DFT results

PbTi3O7 [P21/m, No. 11], uniaxially strained by +1.5% along [010] | DFT-r2SCAN | longest Ti bond length in the first coordination shell: 2.278 Å | mean ε_trans: -0.542 %